Calculated properties

| Crystal | Symmetry | Method | Result |
|---|---|---|---|
| Pd₂Be₁₁ | #160 | DFT (r2SCAN) | unit cell volume (hexagonal axes) 348.3 Å³; number of atoms in the cell 39; volume per atom 8.930 Å³ |
| RuCoSi₂ | #123 | DFT-PBE | cell volume V 46.94 Å³; number of formula units Z 1; volume per atom 11.73 Å³ |